r2SCAN run on Nb3Fe8Ga [R3m] finished: energy above hull = 62 meV/atom, cohesive energy = 5.00 eV/atom, states at Fermi level = 0.79 per eV per atom, unenhanced Sommerfeld coefficient = 22.2 mJ/(mol K²), density = 8.26 g/cm³
r2SCAN run on BaLa5In6 [P2/m] finished: energy above hull = 44 meV/atom, cohesive energy = 3.61 eV/atom, states at Fermi level = 0.70 per eV per atom, unenhanced Sommerfeld coefficient = 19.8 mJ/(mol K²), density = 6.63 g/cm³
r2SCAN run on La3ZnGa3 [C2/m] finished: energy above hull = 15 meV/atom, cohesive energy = 3.76 eV/atom, states at Fermi level = 0.57 per eV per atom, unenhanced Sommerfeld coefficient = 9.38 mJ/(mol K²), density = 6.40 g/cm³
r2SCAN run on Ba2Au5Ga3 [Ibam] finished: energy above hull = 12 meV/atom, cohesive energy = 3.59 eV/atom, states at Fermi level = 0.50 per eV per atom, unenhanced Sommerfeld coefficient = 11.8 mJ/(mol K²), density = 10.49 g/cm³, formation energy with spin-orbit coupling = -0.626 eV/atom